Computed values

Within r2SCAN+D4, a Zr2N3H2(0001) slab in R-3m, #166 is found to have a surface formation energy of 0.21 J/m2.
a trivanadium heptaoxide(001) slab in C2/c, #15 (O-terminated, with O and V2O2 beneath) was studied in r2SCAN+U, where its surface formation energy equals 0.75 J/m2.
The (301) surface of Ta2MnB2 in P4/mbm was studied in r2SCAN, where its surface formation energy equals 3.32 J/m2.
Within r2SCAN, a ZrTi2Co3(103) slab in P4/mmm, #123 is found to have a surface formation energy of 2.17 J/m2.
The (11-20) surface of CoCuSnBi in P3m1 (4.1 Å film) was studied in SevenNet-l3i5 (machine-learned potential), where its surface formation energy equals 0.67 J/m2.
a TiFe5Si4(0001) slab in R-3m, #166 (no spin) was studied in r2SCAN, where its surface formation energy equals 2.76 J/m2.
Within r2SCAN, the (20-23) surface of GeSi7C8 in P63mc (remark: may be polar) is found to have a surface formation energy of 3.44 J/m2.
an Ag3CuO2(11-20) slab in R-3m, #166 (terminated by a half-occupied layer of Ag, with AgCuO2 beneath) was studied in r2SCAN, where its surface formation energy equals 0.62 J/m2.
Within r2SCAN+rVV10, the (110) surface of HgBiSb in C2/m is found to have a surface formation energy of 0.37 J/m2.
Within r2SCAN, an Ag4OF2(001) slab in C2/m, #12 (terminated by a half-occupied layer of O, with Ag beneath) is found to have a surface formation energy of 0.59 J/m2.
The (011) surface of LaY(BO3)2 in P21/c was studied in r2SCAN, where its surface formation energy equals 0.82 J/m2.
Within PBEsol, a Na2CuF4(010) slab in P2_1/c, #14 (4.6 Å film) is found to have a surface formation energy of 0.33 J/m2.
Within r2SCAN, a GaMo4Te4Se4(311) slab in F-43m, #216 is found to have a surface formation energy of 0.50 J/m2.
The (21-30) surface of wurtzite AlAs in P63mc was studied in r2SCAN, where its surface formation energy equals 0.79 J/m2.
Within r2SCAN, the (213) surface of Cu3SiSe4 in I-42m is found to have a surface formation energy of 0.48 J/m2.
The (111) surface of ErBiO4 in P2/c was studied in r2SCAN, where its surface formation energy equals 1.05 J/m2.
Within PBEsol+U, the (001) surface of CrBr2 in P42/mnm (9.4 Å film) (remark: doubtful: it includes the strain energy of another functional's geometry) is found to have a surface formation energy of 0.58 J/m2.
Within r2SCAN+rVV10, a MgZn2In(111) slab in P4/mmm, #123 is found to have a surface formation energy of 0.72 J/m2.
Within PBEsol, a Rb2CaZn2S4(010) slab in C2/m, #12 (7.9 Å film) is found to have a surface formation energy of 0.60 J/m2.
The (11-1) surface of LaCuS2 in P21/c (ending in S over Cu) was studied in r2SCAN, where its surface formation energy equals 0.47 J/m2.
The (100) surface of Ga2S3 in Imm2 (ending in Ga2S3 over Ga2S3) was studied in r2SCAN, where its surface formation energy equals 0.44 J/m2.
Within r2SCAN, a RuPdAl2(211) slab in P4/mmm, #123 is found to have a surface formation energy of 2.21 J/m2.
Within r2SCAN, a La12Ni6Pb(310) slab in Im-3, #204 (no spin) is found to have a surface formation energy of 0.93 J/m2.
Within r2SCAN, the (107) surface of Nd2Ni2In in I41/amd (no spin) is found to have a surface formation energy of 1.12 J/m2.
Within r2SCAN, a boron fluoride oxide(012) slab in Pnma, #62 is found to have a surface formation energy of 0.09 J/m2.
Within r2SCAN, the (013) surface of Ca2NiPd2 in Immm (no spin) is found to have a surface formation energy of 1.05 J/m2.
Within r2SCAN, the (100) face of cochromite (cobalt(II) chromite) (remark: may be polar) is found to have a surface formation energy of 1.80 J/m2.
Within r2SCAN, a Bi2MgO5(101) slab in Pbca, #61 is found to have a surface formation energy of 0.82 J/m2.
a ScZr2N3(10-11) slab in P-3m1, #164 (terminated by a half-occupied layer of Sc, with N beneath) was studied in r2SCAN, where its surface formation energy equals 2.17 J/m2.
a Mg3Y3PdCu2(10-10) slab in P-62m, #189 (19.2 Å film) was studied in PBEsol, where its surface formation energy equals 1.25 J/m2.
an ordered Sc4.5Al1.5N(0001) slab in P-3m1, #164 (Sc3Al-terminated, with N, Sc3Al and N beneath) was studied in r2SCAN, where its surface formation energy equals 1.30 J/m2.
Within r2SCAN, a Ti4AlC3(10-12) slab in P6_3/mmc, #194 is found to have a surface formation energy of 2.35 J/m2.